With r2SCAN, we obtain for amorphous Si58Sr28Al8Ti6 oxide (remark: a learned potential made the glass) an energy of formation per atom of -3.081 eV atom⁻¹.

Calculations on Sr3Te4O11 (space group No. 2) with r2SCAN yield a hole effective mass m_h* at 24° to the [101] axis of 2.7 m₀, a hole effective mass m_h* at 18° to the [110] axis of 12 m₀ and a hole effective mass m_h* at 11° to the [011] axis of 22 m₀.

With r2SCAN+rVV10, we obtain for an Ir(111)/Si2CN4(100) junction a shortest interatomic distance across the interface of 2.03 angstrom and an interface dipole potential of 0.121 eV.

Calculations on CdSnBi2 (space group No. 225) with r2SCAN+rVV10 yield a NN Cd–Bi separation of 3.31 angstrom and a NN Sn–Bi separation of 3.31 angstrom.

With r2SCAN, we obtain for Sr2InTiS5 (space group No. 36) a maximum spin moment within an atomic sphere of 0.80 Bohr magnetons, a mean spin-splitting energy over the uppermost 1 eV of the occupied bands of 0.001 eV, an average spin splitting within 1 eV above the conduction band minimum of 0.005 eV and an altermagnetic stabilisation energy, min E_other − min E_AM of -0.1 meV per magnetic atom.

Calculations on ordered Sr0.5Ca1.5Si (space group No. 11) with r2SCAN yield a volume per atom of 29 Å^3/atom.

Calculations on AlBN2 (space group No. 26) (under biaxial strain of +1% in the (001) plane, other dimensions fixed) with HSE06 yield a calculated energy gap of 5.4 eV.

Calculations on LiPdH2F8 (space group P-1) with r2SCAN+rVV10 yield a site-averaged Pd spin moment (incl. induced contributions) of 1 Bohr magnetons.